| crystal | symmetry | theory | density of states at the Fermi level [per eV per atom] |
|---|---|---|---|
| BaLaAl2Ge2 | P-3m1, no. 164 | DFT (r2SCAN) | 0.40 |
| Sr2Pd4Si3 | Cmce, no. 64 | DFT (r2SCAN) | 0.46 |
| Fe7Zn | Fm-3m | DFT (r2SCAN) | 0.54 |
| La4PtPTe2 | P2/m, no. 10 | r2SCAN+rVV10 | 0.75 |
| Zr4InSnC2 | P-6m2 | DFT (r2SCAN) | 0.33 |
| Sc3FeGa3Ge2 | P-62m | DFT (r2SCAN) | 0.24 |
| La2IrAuGa | P21/m | DFT (r2SCAN) | 0.80 |
| Pd3Au4Al4 | Immm | DFT (r2SCAN) | 0.25 |
| MgAl | I41/a | DFT (r2SCAN) | 0.39 |
| Ba3Pd2Ga3 | Cmcm, no. 63 | DFT (r2SCAN) | 0.68 |
| LaNi4Ir | Cmmm, no. 65 | DFT (r2SCAN) | 0.80 |
| Sr4Ga2Si5 | P2/m | DFT (r2SCAN) | 0.32 |
| Mg4AgGa5 | P4/mmm, no. 123 | DFT (r2SCAN) | 0.31 |
| BaCo2AsP | I4mm, no. 107 | DFT (r2SCAN) | 0.50 |
| BaAg2Ga | P6_3/mmc, no. 194 | DFT (r2SCAN) | 0.52 |
| Ag2CuSb | P4/mmm, no. 123 | DFT (r2SCAN) | 0.27 |
| La3Ni7B2 | R-3m, no. 166 | DFT (r2SCAN) | 0.69 |
| Sr2LaCu6 | P6/mmm, no. 191 | DFT (r2SCAN) | 0.62 |
| Ba3Pd4In7 | C2/m, no. 12 | DFT (r2SCAN) | 0.44 |
| Rh3Ir2Zn | P4/mmm, no. 123 | DFT (r2SCAN) | 1.07 |
| Y6N5 | C2/m, no. 12 | DFT (r2SCAN) | 0.19 |
| Hf3TaGa2 | Fmm2 | DFT (r2SCAN) | 0.63 |
| La5AgPb3 | P6_3/mcm, no. 193 | DFT (r2SCAN) | 0.49 |
| Tl2CeSnTe4 | P2/m, no. 10 | r2SCAN+rVV10 | 0.92 |